Computed values

Within r2SCAN+rVV10, Pm-3m RuAl(110) on P4/mmm NbIr(110) is found to have a work of interfacial separation of 5.33 J/m², a shortest distance across the interface of 2.39 Å and a ΔΦ (RuAl relative to NbIr) of 0.237 eV.

Cmc21 Ge2ON2(110) on Pcca BiGaO3(001) was studied in r2SCAN+rVV10, where its work of interfacial separation equals 1.85 J/m², its shortest distance across the interface equals 1.80 Å and its interface dipole Δ equals 0.58 eV.

Within r2SCAN+rVV10, I4/mcm TiSb2(110) on P6/mmm BaAg5(10-10) is found to have a work of interfacial separation of 1.75 J/m², a shortest distance across the interface of 2.74 Å and a ΔΦ (TiSb2 relative to BaAg5) of 0.76 eV.

Within r2SCAN+rVV10, I4/mcm CuAl2(110) on Imm2 Cu2GeTe3(010) is found to have a work of interfacial separation of 1.04 J/m², a shortest distance across the interface of 2.42 Å and a ΔΦ (CuAl2 relative to Cu2GeTe3) of -0.119 eV.

Within r2SCAN+rVV10, a film of Fm-3m Al(111) on Pm-3n Nb3Pt(110), coincidence cell 4 is found to have a work of interfacial separation of 3.89 J/m², a shortest distance across the interface of 2.38 Å and a ΔΦ (Al relative to Nb3Pt) of -0.759 eV.

Within r2SCAN+rVV10, a film of P31c Si3N4(10-10) on P21/m Bi2In4S9(001) is found to have a work of interfacial separation of 1.63 J/m², a shortest distance across the interface of 2.04 Å and an interface dipole Δ of 0.490 eV.

Within r2SCAN+rVV10, I4/m Zr5Te4(110) on I4/mcm Ta2B(101) is found to have a work of interfacial separation of 2.53 J/m², a shortest distance across the interface of 2.44 Å and a ΔΦ (Zr5Te4 relative to Ta2B) of -0.06 eV.

Within r2SCAN+rVV10, a film of Pnma Ca2Sn(100) on R-3m B6O(10-11) is found to have a work of interfacial separation of 2.37 J/m², a shortest distance across the interface of 2.14 Å and an interface dipole Δ of -2.73 eV.

Within r2SCAN+rVV10, R-3m Bi(0001) on R-3c InF3(01-12) (remark: this method failed a lab check: work of separation) is found to have a work of interfacial separation of 0.286 J/m².

Within r2SCAN+rVV10, a film of Fm-3m YP(100) on Fd-3m YPt2(100) is found to have a work of interfacial separation of 2.21 J/m², a shortest distance across the interface of 2.58 Å and a ΔΦ (YP relative to YPt2) of -0.402 eV.

Within r2SCAN+rVV10, a film of Fm-3m MgSe(100) on P4/nmm BiOI(001) is found to have a work of interfacial separation of 0.37 J/m² and a shortest distance across the interface of 3.17 Å.

Within r2SCAN+rVV10, a film of P6/mmm TiB2(10-12) on P63/mmc Mg(10-11), coincidence cell 3 is found to have a work of interfacial separation of 2.66 J/m², a shortest distance across the interface of 2.30 Å and a ΔΦ (TiB2 relative to Mg) of 1.28 eV.

F-43m InAs(110) on Pnma BeAl2O4(010) was studied in r2SCAN+rVV10, where its work of interfacial separation equals 0.63 J/m², its shortest distance across the interface equals 2.18 Å and its interface dipole Δ equals 0.09 eV.

a film of Fd-3m C(100) on I4/mmm Sr4As2O(001) was studied in r2SCAN+rVV10, where its work of interfacial separation equals 0.86 J/m², its shortest distance across the interface equals 2.77 Å and its interface dipole Δ equals 1.95 eV.

Within r2SCAN+rVV10, a film of R-3m RbLaS2(0001) on P63/mmc BN(0001) is found to have a work of interfacial separation of 0.172 J/m², a shortest distance across the interface of 3.34 Å and an interface dipole Δ of -0.0321 eV.

Within r2SCAN+rVV10, a film of R-3m Sb2Te3(0001) on R-3m GeSb2Te4(0001) is found to have a work of interfacial separation of 0.339 J/m², a shortest distance across the interface of 3.90 Å and an interface dipole Δ of 0.00723 eV.

a Bi(0001) coating on Al2O3(11−20) (corundum type) was studied in r2SCAN+rVV10 (remark: this method failed a lab check: a work of adhesion's change between two substrates), where its work of separation (WoS) equals 0.340 J/m², its work of adhesion (lesser of the work of separation and twice the metal surface energy) equals 0.344 J/m² and its Young contact angle θ_Y equals 83.9 °.

Within r2SCAN+rVV10, a film of P-3m1 MgBr2(0001) on Pnma Ca2GeO4(100) is found to have a work of interfacial separation of 0.242 J/m², a shortest distance across the interface of 3.00 Å and an interface dipole Δ of 0.179 eV.

Within r2SCAN+rVV10, an Au(001) coating on ζ-Fe2N-structured Mo2C(110) is found to have a work of separation (WoS) of 3.29 J/m², a work of adhesion (lesser of the work of separation and twice the metal surface energy) of 2.79 J/m², a Young contact angle θ_Y of 0 ° and an equilibrium interfacial distance d_0 of 1.77 Å.

Within r2SCAN+rVV10, a film of P-3m1 Sb2Te(0001) on I4/mmm La2O2Te(102) (remark: this method failed a lab check: work of separation) is found to have a work of interfacial separation of 0.42 J/m².

Within r2SCAN+rVV10, a film of R-3 MgTiO3(10-14) on I-42d CuBSe2(110) is found to have a work of interfacial separation of 0.876 J/m², a shortest distance across the interface of 1.35 Å and an interface dipole Δ of -0.388 eV.

Within r2SCAN+rVV10, a film of P-3m1 PtS2(0001) on P-3m1 MgCl2(0001) is found to have a work of interfacial separation of 0.25 J/m², a shortest distance across the interface of 3.65 Å and an interface dipole Δ of 0.19 eV.

a film of Aea2 Si2CN4(100) on P-31m Li2ZrF6(10-10) was studied in r2SCAN+rVV10, where its work of interfacial separation equals 0.86 J/m², its shortest distance across the interface equals 1.72 Å and its interface dipole Δ equals 1.58 eV.

Within r2SCAN+rVV10, a film of P-3m1 CaMg2Bi2(10-11) on Pmc21 ScAlN2(100) [wurtzite (11-20)] is found to have a work of interfacial separation of 1.08 J/m², a shortest distance across the interface of 2.04 Å and an interface dipole Δ of 1.18 eV.

a film of P21 Te2O5(100) on P-3m1 Mg3Sb2(0001), coincidence cell 2 was studied in r2SCAN+rVV10, where its work of interfacial separation equals 2.98 J/m², its shortest distance across the interface equals 1.99 Å and its interface dipole Δ equals 2.77 eV.

a film of P41212 TeO2(101) on P-3m1 Ba5Ta4O15(0001) was studied in r2SCAN+rVV10, where its work of interfacial separation equals 0.58 J/m², its shortest distance across the interface equals 1.95 Å and its interface dipole Δ equals 0.82 eV.

2L-LiTa2S4 was studied in r2SCAN+rVV10 (remark: this method failed a lab check: work of separation), where its interlayer separation energy equals 0.407 J/m².

a film of Pbcn Rh2O3(100) on P2/c YTaO4(001) was studied in r2SCAN+rVV10, where its work of interfacial separation equals 2.40 J/m², its shortest distance across the interface equals 1.99 Å and its interface dipole Δ equals -0.504 eV.

Within r2SCAN+rVV10, a film of I-42d AgGaTe2(110) on P42/mnm TiO2(100) is found to have a work of interfacial separation of 0.474 J/m², a shortest distance across the interface of 1.95 Å and an interface dipole Δ of -0.235 eV.

Pnma LaInO3(100) on Cc BiScO3(010) was studied in r2SCAN+rVV10, where its work of interfacial separation equals 2.49 J/m² and its shortest distance across the interface equals 2.03 Å.

a film of Pm-3n Cr3Si(100) on P-4m2 AlInAs2(100) [zincblende (110)] was studied in r2SCAN+rVV10 (remark: this method failed a lab check: work of separation), where its work of interfacial separation equals 2.39 J/m².

a film of Imma MgB7(010) on Fd-3m Ge(110) was studied in r2SCAN+rVV10, where its work of interfacial separation equals 3.26 J/m², its shortest distance across the interface equals 2.14 Å and its interface dipole Δ equals -0.816 eV.